Calculated properties

compound  space group  theory  result
BeAl2Se4  I-42m, no. 121  r2SCAN+rVV10  conventional cell volume (14 atoms) 310.7 Å³
LiMgF3  Pm-3m  PBE  volume of the conventional unit cell (Z = 1) 47.95 Å³; volume per atom 9.589 Å³